Simulation summary

With r²SCAN, we obtain for C1 Re8 W1 [R3m] a mass per unit volume of 20.13 g/cm^3, an energy relative to competing phases of 134 meV atom⁻¹, a cohesive energy of the solid of 7.49 eV per atom and a density of states at the Fermi level of 0.72 per eV per atom.